| formula | symmetry | theory | result |
|---|---|---|---|
| C12H15Br3 | P-1 | r2SCAN+rVV10 shifted to the HSE06 gap | refractive index at 589 nm (at 19° from a) 1.75; refractive index at 589 nm (at 42° from c) 1.94; refractive index at 589 nm (at 25° from b) 1.95 |
| orthorhombic Ba2SnSb2 | Cmc21 | r2SCAN+rVV10 shifted to the HSE06 gap | refractive index at 589 nm (along a) 4.00; refractive index at 589 nm (along b) 3.87; refractive index at 589 nm (along c) 4.14 |
| orthorhombic AgHf2TeO8 | Cmmm | r2SCAN shifted to the HSE06 gap | refractive index at 589 nm (along a) 4.40; refractive index at 589 nm (along b) 2.12; refractive index at 589 nm (along c) 2.41 |
| C16H16O2S | P-1 | r2SCAN+rVV10 shifted to the HSE06 gap | refractive index at 589 nm (at 41° from c) 1.72; refractive index at 589 nm (at 16° from a) 1.88; refractive index at 589 nm (at 43° from b) 2.05 |
| orthorhombic MgZnNI | Pnma | r2SCAN shifted to the HSE06 gap | refractive index at 589 nm (along a) 2.18; refractive index at 589 nm (along b) 2.37; refractive index at 589 nm (along c) 2.27 |
| triclinic Cs4CuGe2O7 | P-1 | r2SCAN shifted to the HSE06 gap | refractive index at 589 nm (at 32° from b) 1.64; refractive index at 589 nm (at 24° from a) 1.65; refractive index at 589 nm (at 46° from c) 1.71 |
| monoclinic C14H10N2O5Zn | P2/c | r2SCAN+rVV10 shifted to the HSE06 gap | refractive index at 589 nm (along c) 1.59; refractive index at 589 nm (along b) 1.98; refractive index at 589 nm (perpendicular to the bc plane) 2.32 |
| monoclinic Cs2K2OsO4 | C2/m | r2SCAN shifted to the HSE06 gap | refractive index at 589 nm (at 19° from a) 1.85; refractive index at 589 nm (along b) 2.06; refractive index at 589 nm (at 32° from c) 2.23 |
| monoclinic KCd2MoF8 | P2/m | r2SCAN+U shifted to the HSE06 gap | refractive index at 589 nm (at 22° from a) 1.55; refractive index at 589 nm (at 23° from c) 1.57; refractive index at 589 nm (along b) 1.59 |
| orthorhombic TlBa2FeO5 | Cmc21 | r2SCAN+U shifted to the HSE06 gap | refractive index at 589 nm (along a) 2.25; refractive index at 589 nm (along b) 2.19; refractive index at 589 nm (along c) 2.15 |
| NaSrBiSe3 | P21/m | r2SCAN+rVV10 shifted to the HSE06 gap | refractive index at 589 nm (at 34° from a) 3.01; refractive index at 589 nm (at 34° from c) 3.06; refractive index at 589 nm (along b) 3.28 |
| triclinic Tl3B3S10 | P-1 | r2SCAN shifted to the HSE06 gap | refractive index at 589 nm (at 50° from c) 2.49; refractive index at 589 nm (at 21° from a) 2.51; refractive index at 589 nm (at 40° from c) 2.73 |
| tetragonal CaSF | I4/mmm | r2SCAN shifted to the HSE06 gap | refractive index at 589 nm (across c) 1.88; refractive index at 589 nm (along c) 2.06 |
| rhombohedral Li2PdNpO6 | R3 | r2SCAN shifted to the HSE06 gap | refractive index at 589 nm (across c) 2.71; refractive index at 589 nm (along c) 2.74 |
| monoclinic MnH2F6 | C2/c | r2SCAN+U+rVV10 shifted to the HSE06 gap | refractive index at 589 nm (at 38° from a) 1.54; refractive index at 589 nm (along b) 1.60; refractive index at 589 nm (at 30° from c) 1.63 |
| orthorhombic Fe2ZrO5 | Cmcm | r2SCAN+U shifted to the HSE06 gap | refractive index at 589 nm (along a) 2.19; refractive index at 589 nm (along b) 2.16; refractive index at 589 nm (along c) 2.15 |
| orthorhombic digallium trisulfide (Ga2S3) | Cmc21 | r2SCAN+rVV10 shifted to the HSE06 gap | refractive index at 589 nm (along a) 2.73; refractive index at 589 nm (along b) 2.64; refractive index at 589 nm (along c) 2.81 |
| rhombohedral Li3Mg5PbSb3 | R3m | r2SCAN+rVV10 shifted to the HSE06 gap | refractive index at 589 nm (across c) 4.24; refractive index at 589 nm (along c) 3.89 |
| monoclinic Cs3Sm2TmSe6 | C2/m | r2SCAN+rVV10 shifted to the HSE06 gap | refractive index at 589 nm (perpendicular to the ab plane) 2.36; refractive index at 589 nm (along b) 2.47; refractive index at 589 nm (along a) 2.47 |
| rhombohedral Na3PtPu3S8 | R-3m | r2SCAN shifted to the HSE06 gap | refractive index at 589 nm (across c) 3.65; refractive index at 589 nm (along c) 2.37 |
| orthorhombic Ag2CdSiTe2Se2 | Fmm2 | r2SCAN+rVV10 shifted to the HSE06 gap | refractive index at 589 nm (along a) 2.72; refractive index at 589 nm (along b) 3.22; refractive index at 589 nm (along c) 3.21 |
| monoclinic Na2CeMnCl8 | P2/m | r2SCAN+U+rVV10 shifted to the HSE06 gap | refractive index at 589 nm (along b) 1.59; refractive index at 589 nm (at 39° from a) 1.87; refractive index at 589 nm (at 43° from c) 1.92 |
| monoclinic BaAgAuF6 | C2 | r2SCAN shifted to the HSE06 gap | refractive index at 589 nm (along b) 1.73; refractive index at 589 nm (nearly perpendicular to the ab plane) 2.07; refractive index at 589 nm (at 3° from a) 3.58 |
| orthorhombic BaCuSi2As3 | Pnma | r2SCAN shifted to the HSE06 gap | refractive index at 589 nm (along a) 3.57; refractive index at 589 nm (along b) 4.10; refractive index at 589 nm (along c) 4.08 |